DFT results

Calculations on TaP$_{2}$ (space group No. 12) with r2SCAN yield a unit-cell volume of 191.3 Å³, a number of atoms in the cell of 12 and a volume per atom of 15.94 Å³.